Q: What does r²SCAN give for Ca1 Mg2 Zn1 (space group P4/nmm, No. 129)?
A: The Im ε_inter at ħω = 0.5 eV is 38, the Im ε_inter at ħω = 0.75 eV is 57, the Im ε_inter at ħω = 1 eV is 52, the Im ε_inter at ħω = 1.25 eV is 40, the Im ε_inter at ħω = 1.5 eV is 25 and the Im ε_inter at ħω = 2 eV is 12.

Task: estimate the r²SCAN result for Y4PdGa3 (space group Pmm2).
Answer: DOS at the Fermi level 0.74 per eV per atom

Q: What does r²SCAN give for YAgSn (space group P63mc)?
A: The Drude plasma energy is 1.8 eV, the Fermi velocity v_F (rms) is 0.49 ×10⁶ m/s, the DOS at E_F summed over both spin channels is 0.12 per eV per atom, the electron–phonon coupling constant λ is 0.08, the λ_tr is 0.09 and the energy below which phonons contribute 50% of the transport coupling constant λ_tr is 12 meV.

Q: What does HSE06 with spin–orbit coupling give for Nb2 Ru3 Sn2 (space group R3m, No. 160)?
A: The equilibrium electron-hole pair density of the undoped crystal at 600 K is 9.1e+16 cm^-3 and the equilibrium electron-hole pair density of the undoped crystal at 900 K is 1.8e+18 cm^-3.

Q: What does r2SCAN+rVV10 give for Al2 Ba1 Sb4 Sr2 (space group C2/m, No. 12)?
A: The elastic stiffness C11 is 68.0 GPa, the elastic stiffness C12 is 19.4 GPa, the elastic stiffness C13 is 11.5 GPa, the elastic stiffness C22 is 67.5 GPa, the elastic stiffness C23 is 27.2 GPa and the elastic stiffness C33 is 62.3 GPa.

Task: estimate the r2SCAN+U result for Ag3 Br12 Np1 Rb4 (space group Im3̄m, No. 229).
Answer: theoretical E_g (with SOC) 0.00 eV

Task: estimate the DD-RSH-CAM result for Mg incorporated on the In sublattice (Mg_In) in ordered InAs₀.₇₅P₀.₂₅ (space group P4̄3m, No. 215).
Answer: charge-state transition level (0/-1) referenced to the VBM 0.03 eV and charge-state transition level (0/-1) under the CBM 0.69 eV

Task: estimate the r2SCAN+U result for Ge1 Mo1 O6 Ti1 (space group P3̄1c, No. 163).
Answer: average volume per atom 10.4 A^3/atom

Task: estimate the r2SCAN+rVV10 with HSE06 band edges result for antisite Bi on the Se sublattice (Bi_Se) in Bi2 Ca2 Se5 (space group P3̄m1, No. 164) (site 2d at 1/3 2/3 0.41, in the growth that favours it most) (remark: further charges may be stable).
Answer: charge-state +3 formation energy (E_F at the VB maximum) -0.65 eV, charge-state +2 formation energy (E_F at the VB maximum) 0.26 eV, charge-state +1 formation energy (E_F at the VB maximum) 0.47 eV, charge-state 0 formation energy (E_F at the VB maximum) 1.13 eV and charge-state -1 formation energy (E_F at the VB maximum) 1.38 eV

Q: What does r2SCAN+rVV10 give for Cl4 F2 Rb2 Te1 (space group C2/m, No. 12)?
A: The energy separation between the two highest valence bands is 1.05 eV.

Q: What does HSE06 give for K3FeTe2O9 (space group P-3m1)?
A: The largest magnitude of the magnetisation integrated over one Fe-centred atomic sphere is 4.07 μB.

Task: estimate the HSE06 result for neutral antisite Te on the Se sublattice (Te_Se) (site 4 of 5) in Se5 Te1 Zn6 (space group Cm, No. 8) (36-atom cell, from the pure elements) (remark: doubtful: it includes the strain energy of another functional's geometry).
Answer: E_form 0.65 eV

Task: estimate the r2SCAN+rVV10 with HSE06 band edges result for RbErO₂(0001) (R3̄m) covered by BaTe(100) (Fm3̄m) (remark: 4f levels left out).
Answer: hole barrier from the film into the substrate -1.24 eV and electron barrier from the substrate into the film -4.29 eV

Task: estimate the r²SCAN result for CaPd2Al3 (space group P6/mmm).
Answer: average volume per atom 17.9 A^3/atom

Q: What does r2SCAN+rVV10 give for the (0001) face of Ge1 In1 Te2 (space group R3̄m, No. 166) (half a plane of Ge termination above Te)?
A: The electron work function is 4.47 eV.

Q: What does r2SCAN shifted to the HSE06 gap with spin–orbit coupling give for Ge1 Te2 (space group I4̄2d, No. 122)?
A: The n_o(589 nm) is 3.86 and the refractive index along the c axis at 589 nm is 3.52.

Q: What does HSE06 give for F2 Ge1 Mn2 Te2 (space group P4̄m2, No. 115)?
A: The theoretical smallest valence-to-conduction band separation at the same k-point is 0.69 eV.

Task: estimate the r2SCAN+rVV10 result for Ga2 Mg1 Se4 (space group I4̄, No. 82).
Answer: G 21.5 GPa, modulus of elasticity in tension 54.9 GPa, Poisson's ratio ν 0.27, volumetric mass density 4.53 g/cm^3, bulk modulus under hydrostatic loading 40.2 GPa and universal anisotropy factor A_U 1.3

Q: What does r²SCAN give for C2 K1 N4 Y1 (space group Pbcn, No. 60)?
A: The energy separation between the two highest valence bands is 0.00 eV.

Q: What does r2SCAN+rVV10 give for C₇H₈FNO₂S (space group P2₁/c, No. 14)?
A: The average volume per atom is 9.8 A^3/atom.

Q: What does r2SCAN+rVV10 give for Ca1 Cl6 Hg1 Mg1 (space group P3̄1c, No. 163)?
A: The average volume per atom is 24.6 A^3/atom.

Q: What does r²SCAN give for Ba1 O8 Pd1 V2 (space group P3̄, No. 147)?
A: The ΔH_f is -2.22 eV per atom.

Q: What does LAK give for Au1 Cs1 Se1 (space group Cmcm, No. 63)?
A: The ΔH_f is -1.00 eV per atom.

Task: estimate the r²SCAN result for Al1 Rh1 Zn2 (space group I4/mmm, No. 139).
Answer: L* value 72, redness (a*) 2, color parameter b* 0.00 and colour coordinate C* (CIELAB) 2

Q: What does r2SCAN with spin–orbit coupling give for hole transport in As2 Cu1 Sb1 (space group I4̄2d, No. 122) (remark: The undoped crystal's own electrons and holes change the coefficient by 10 μV/K or more up to 10²⁰ per cm³ at 300 K, up to 10²⁰ at 600 K and up to 10²¹ at 900 K, and the second set's often at heavier doping and lower temperature too. Those values hang on the overlap, and on giving electrons and holes the same relaxation time. r2SCAN can close a real gap. HSE06 gives these bands no gap)?
A: The thermopower S with 1e+18 carriers/cm³ at 900 K is 0 uV/K, the thermopower S with 1e+19 carriers/cm³ at 900 K is 1 uV/K, the thermopower S with 1e+20 carriers/cm³ at 900 K is 16 uV/K and the thermopower S with 1e+21 carriers/cm³ at 900 K is 69 uV/K.

Task: estimate the r2SCAN+rVV10 result for C₁₅H₁₄N₄O₆ (space group P1̄, No. 2).
Answer: conduction-band effective mass at 25° to the b direction 8.2 m₀ and effective mass of electrons at an angle of 14° to [011] 18 m₀

Task: estimate the HSE06 result for Ge1 Ir1 V1 (space group F4̄3m, No. 216).
Answer: HSE06 Fermi surface complexity factor for electrons 4.3, m_e* (HSE06, lightest direction) 0.60 m₀, m_e* (HSE06, heaviest direction) 0.60 m₀, minimum vertical separation between the two lowest conduction bands near the CBM (HSE06) 0.75 eV, assured electron complexity factor (HSE06) 3 and assured electron density-of-states effective mass (HSE06) 1.04 m₀

Task: estimate the HSE06 result for N on O's site in BaS2O7 (space group P-1) (site 2i at 0.17 0.52 0.83).
Answer: charge-state transition level (+1/0) referenced to the VBM 0.51 eV, charge-state transition level (+1/0) under the CBM 6.52 eV, charge-state transition level (0/-1) referenced to the VBM 2.41 eV and charge-state transition level (0/-1) under the CBM 4.61 eV

Task: estimate the MACE-MPA-0 (machine-learned potential) result for As1 In4 N2 P1 (space group R3m, No. 160).
Answer: wavenumber of the lowest-lying optical phonon at the Brillouin zone centre (negative if imaginary) 35.09 cm^-1

Task: estimate the r²SCAN result for Mn1 Pd9 Sc2 (space group P4/mmm, No. 123).
Answer: G 57.9 GPa, modulus of elasticity in tension 155 GPa, Poisson's ratio ν 0.34, volumetric mass density 9.89 g/cm^3, bulk modulus under hydrostatic loading 159 GPa and universal anisotropy factor A_U 1.3

Q: What does r²SCAN give for Sr8PdAg2 (space group C2/m)?
A: The main component V_zz of the EFG tensor at Pd is -3.11 ×10²¹ V/m², the electric field gradient asymmetry η at the palladium nucleus is 0.66, the magnitude of e²qQ/h at the Pd site is 49.6 MHz, the position of the highest-frequency peak in the palladium NQR spectrum is 13.9 MHz, the main component V_zz of the EFG tensor at Ag is -4.29 ×10²¹ V/m² and the electric field gradient asymmetry η at the silver nucleus is 0.33.

Q: What does r2SCAN+U give for Tl2NiVF6 (space group Fm-3m)?
A: The mean atoms-in-molecules (AIM) basin volume for Tl is 24.1 Å^3, the mean atoms-in-molecules (AIM) basin volume for Ni is 8.7 Å^3, the mean atoms-in-molecules (AIM) basin volume for V is 10.1 Å^3 and the mean atoms-in-molecules (AIM) basin volume for F is 12.5 Å^3.